Task: estimate the WC result for tetragonal Ti₆Fe₄ZnIn (I4/mmm, #139) (remark: doubtful: it includes the strain energy of another functional's geometry).
Answer: Ti₃Fe₂Zn–Ti₃Fe₂In mixing energy (P4/mmm endmembers as reference) 14.91 meV atom⁻¹